Calculated properties

In3Ga2Al2N7 in I-4m2; HSE06 hybrid DFT; conventional cell volume 355.1 Å³; number of atoms in the cell 28